{"formula": "Au1 Pd4 V2", "sg": "C2/m, No. 12", "case": "double counting: fixed, bands: r2scan, kelvin: 600", "xc": "r²SCAN+DMFT at 600 K with a fixed double counting, paramagnetic", "paramagnet's gap by DMFT [eV]": 0.0, "paramagnet's largest lasting local moment along one axis by DMFT [μB]": 1.14, "largest instantaneous local moment along one axis by DMFT [μB]": 2.22}